Simulation summary

rock salt BaO, +4.5% shear strain between [001] and [110]
functional: GGA-PBEsol
remark: doubtful
CBM effective mass: 0.49 m₀
experimental value: unstrained BaO (phase not stated): electron mass 0.59 m_e (600 K, Hall mobility)